Formula, Space group, Theory, Cohesive energy [eV per atom]
pretulite (scandium orthophosphate), -, r2SCAN+rVV10, 6.42
hexagonal MnPtGa, P63/mmc, DFT-r2SCAN, 4.56